First-principles data

[r2SCAN meta-GGA] Mg2Ta2O7 (P-1): electron Frohlich coupling = 3.82, electron polaron binding = 304 meV, electron polaron mass = 4.6 m_e, hole Frohlich coupling = 4.83, hole polaron binding = 395 meV, mean longitudinal polar phonon = 76 meV
[r2SCAN meta-GGA] BaYAgS3 (#63): electron Frohlich coupling = 2.03, electron polaron binding = 63 meV, electron polaron mass = 1.1 m_e, hole Frohlich coupling = 2.08, hole polaron binding = 65 meV, hole polaron mass = 1.1 m_e
[r2SCAN meta-GGA] Zn2NBr (#33): electron Frohlich coupling = 2.08, electron polaron binding = 42 meV, electron polaron mass = 0.35 m_e, hole Frohlich coupling = 5.79, mean longitudinal polar phonon = 20 meV
[r2SCAN meta-GGA] stannite Cu2BeSnS4: electron Frohlich coupling = 0.184, electron polaron binding = 7.6 meV, electron polaron mass = 0.18 m_e, hole Frohlich coupling = 0.354, hole polaron binding = 15 meV, hole polaron mass = 0.72 m_e
[r2SCAN meta-GGA] Ca2YSbO6 (R-3): electron Frohlich coupling = 2.17, electron polaron binding = 142 meV, electron polaron mass = 0.70 m_e, hole Frohlich coupling = 4.94, hole polaron binding = 337 meV, mean longitudinal polar phonon = 64 meV
[r²SCAN+rVV10 and r²SCAN] Ba3OSe2 (C2/c): electron Frohlich coupling = 4.27, electron polaron binding = 120 meV, mean longitudinal polar phonon = 26 meV
[r2SCAN meta-GGA] Na2Li(NH2)3 (#84): electron Frohlich coupling = 3.89, electron polaron binding = 179 meV, electron polaron mass = 1.2 m_e, hole Frohlich coupling = 15.2, mean longitudinal polar phonon = 44 meV
[r2SCAN meta-GGA] Sr4Ta2O9 (#176): electron Frohlich coupling = 4.51, electron polaron binding = 219 meV, mean longitudinal polar phonon = 46 meV